Within r2SCAN+U, CuCo2O3 in P63mc is found to have a magnetic moment of 0.00 μB/formula unit. TlBiTi2O6 in #160 was studied in r²SCAN, where its magnetic moment equals 0.00 μB/formula unit. La2Ni2Se5 in #36 was studied in r2SCAN+rVV10, where its magnetic moment equals 0.00 μB/formula unit. Sr3SnTe4 in #221 was studied in r2SCAN+rVV10, where its magnetic moment equals 0.00 μB/formula unit. SrMgGe2O6 in #15 was studied in HSE06, where its magnetic moment equals 0.00 μB/formula unit. Within WC, Sr2FeO2F2 in #139 (remark: another spin order may be lower) is found to have a magnetic moment of 3.25 μB/formula unit. Within LDA, HfV3O8 in #12 (remark: another spin order may be lower) is found to have a magnetic moment of 2.98 μB/formula unit. Within r²SCAN, TlCu4Ni2Se4 in C2/m is found to have a magnetic moment of 0.00 μB/formula unit. Within r2SCAN+U+rVV10, CsLiFe2I8 in #147 is found to have a magnetic moment of 0.00 μB/formula unit. CsK2TaSe4 in #40 was studied in r2SCAN+rVV10, where its magnetic moment equals 0.00 μB/formula unit. Bi2RuVO6 in P4/mmm was studied in LDA (remark: another spin order may be lower), where its magnetic moment equals 0.52 μB/formula unit. Within PBE, CrMo2O6 in #136 is found to have a magnetic moment of 0.00 μB/formula unit. Os12Ir5B17 in #187 was studied in r²SCAN, where its magnetic moment equals 0.00 μB/formula unit. Within r2SCAN+D4, Al2CF2 in I-4m2 is found to have a magnetic moment of 0.00 μB/formula unit. CoB in #62 was studied in BLYP, where its magnetic moment equals 0.00 μB/formula unit. Within PBE, NbMoO5 in Amm2 (remark: doubtful; another spin order may be lower) is found to have a magnetic moment of 0.64 μB/formula unit. Cs2RhCl3I3 in #160 was studied in PBE (remark: another spin order may be lower), where its magnetic moment equals 0.94 μB/formula unit. Within r2SCAN+U, VO in #13 is found to have a magnetic moment of 0.00 μB/formula unit. Within HSEsol, BeGeN2 in #26 is found to have a magnetic moment of 0.00 μB/formula unit. Within r²SCAN, GaVO4 in P2/c is found to have a magnetic moment of 0.00 μB/formula unit. Within LDA, Co2Pt in #8 is found to have a magnetic moment of 3.70 μB/formula unit. Cr2Pd3Ir3 in #69 was studied in PBEsol (remark: another spin order may be lower), where its magnetic moment equals 3.48 μB/formula unit. Within LDA, FeSbS4 in #65 is found to have a magnetic moment of 0.00 μB/formula unit. Rb3Cu7O5 in P-62c was studied in r2SCAN+U, where its magnetic moment equals 0.00 μB/formula unit.